r2SCAN run on Ga3N2P (P3m1) finished: unit-cell volume = 84.37 Å³, number of atoms in the cell = 6